Computed values

| compound | symmetry | functional | result |
|---|---|---|---|
| AuCa8As5 | I-4, no. 82 | r2SCAN+rVV10 | occupation n_5d per Au atom 9.9; gold 5d band centre (filled states only, valence band top at zero) -4.22 eV; occupation n_4s per As atom 1.8; arsenic 4s band centre (filled states only, valence band top at zero) -9.40 eV; occupation n_4p per As atom 4.9; arsenic 4p band centre (filled states only, valence band top at zero) -1.27 eV |
| InScAg2Se4 | I-4, no. 82 | r2SCAN+rVV10 | occupation n_4p per Se atom 4.8; selenium 4p band centre (filled states only, valence band top at zero) -2.28 eV |
| Fe2LiKCs4F12 | R-3m, no. 166 | r2SCAN+U | occupation n_5p per Cs atom 6.0; cesium 5p band centre (filled states only, valence band top at zero) -5.16 eV; occupation n_3p per K atom 6.0; potassium 3p band centre (filled states only, valence band top at zero) -10.04 eV; occupation n_3d per Fe atom 5.5; iron 3d band centre (filled states only, valence band top at zero) -4.89 eV |
| Ga2RhMg8 | C2/m, no. 12 | r²SCAN | occupation n_4d per Rh atom 9.0; rhodium 4d band centre (filled states only, Fermi level at zero) -2.14 eV; occupation n_4s per Ga atom 1.7; gallium 4s band centre (filled states only, Fermi level at zero) -6.34 eV; occupation n_4p per Ga atom 3.8; gallium 4p band centre (filled states only, Fermi level at zero) -2.36 eV |
| Bi5AuSr8 | I-4, no. 82 | r2SCAN+rVV10 | occupation n_5d per Au atom 9.9; gold 5d band centre (filled states only, valence band top at zero) -4.09 eV; occupation n_6s per Bi atom 1.8; bismuth 6s band centre (filled states only, valence band top at zero) -9.76 eV; occupation n_6p per Bi atom 4.9; bismuth 6p band centre (filled states only, valence band top at zero) -1.17 eV |
| molysite (ferric chloride) | - | r2SCAN+U+rVV10 | occupation n_3d per Fe atom 5.8; iron 3d band centre (filled states only, valence band top at zero) -5.72 eV; occupation n_3p per Cl atom 5.5; chlorine 3p band centre (filled states only, valence band top at zero) -1.74 eV |
| UKSi2O7 | P4/mbm, no. 127 | r2SCAN+U | occupation n_3p per K atom 6.0; potassium 3p band centre (filled states only, valence band top at zero) -12.45 eV; occupation n_6d per U atom 1.6; uranium 6d band centre (filled states only, valence band top at zero) -4.07 eV; occupation n_5f per U atom 2.5; uranium 5f band centre (filled states only, valence band top at zero) -1.60 eV |
| CdNiTe2O6 | P1, no. 1 | r2SCAN+U | occupation n_4d per Cd atom 9.9; cadmium 4d band centre (filled states only, valence band top at zero) -7.41 eV; occupation n_3d per Ni atom 8.2; nickel 3d band centre (filled states only, valence band top at zero) -3.13 eV; occupation n_5s per Te atom 1.4; tellurium 5s band centre (filled states only, valence band top at zero) -8.55 eV |
| Ga6Ir5Ru | Immm, no. 71 | r²SCAN | occupation n_4p per Ga atom 2.1; gallium 4p band centre (filled states only, Fermi level at zero) -5.37 eV |
| ZrPa3Li3Se8 | R-3m, no. 166 | r²SCAN | occupation n_6d per Pa atom 2.5; occupation n_5f per Pa atom 1.8; protactinium 5f band centre (filled states only, Fermi level at zero) -0.94 eV; occupation n_4d per Zr atom 2.8; occupation n_4p per Se atom 4.6; selenium 4p band centre (filled states only, Fermi level at zero) -3.69 eV |
| CdInO5As | C2/c, no. 15 | r²SCAN | occupation n_4d per Cd atom 9.9; cadmium 4d band centre (filled states only, valence band top at zero) -6.59 eV; occupation n_5s per In atom 0.5; indium 5s band centre (filled states only, valence band top at zero) -4.99 eV; occupation n_5p per In atom 0.7; indium 5p band centre (filled states only, valence band top at zero) -3.62 eV |
| Y2CoZn | Amm2 | r²SCAN | occupation n_4d per Y atom 2.3; yttrium 4d band centre (filled states only, Fermi level at zero) -1.58 eV; occupation n_3d per Co atom 7.9; cobalt 3d band centre (filled states only, Fermi level at zero) -1.85 eV; occupation n_3d per Zn atom 9.9; zinc 3d band centre (filled states only, Fermi level at zero) -7.40 eV |
| Al2Rh4MnMg | P4/mmm, no. 123 | r²SCAN | occupation n_3d per Mn atom 5.5; manganese 3d band centre (filled states only, Fermi level at zero) -2.85 eV; occupation n_4d per Rh atom 8.6; rhodium 4d band centre (filled states only, Fermi level at zero) -2.65 eV; occupation n_3p per Al atom 2.3; aluminum 3p band centre (filled states only, Fermi level at zero) -3.64 eV |
| Be2Sr3O5 | P2_1/c, no. 14 | r²SCAN | occupation n_2p per O atom 5.2; oxygen 2p band centre (filled states only, valence band top at zero) -1.30 eV |
| Rb6H2ICl3 | C2/m, no. 12 | r2SCAN+rVV10 | occupation n_4p per Rb atom 6.0; rubidium 4p band centre (filled states only, valence band top at zero) -10.38 eV; occupation n_1s per H atom 1.6; hydrogen 1s band centre (filled states only, valence band top at zero) -0.12 eV; occupation n_5p per I atom 5.7; iodine 5p band centre (filled states only, valence band top at zero) -1.62 eV |
| AlRuLa3 | P-1, no. 2 | r²SCAN | occupation n_3p per Al atom 2.1; aluminum 3p band centre (filled states only, Fermi level at zero) -1.56 eV |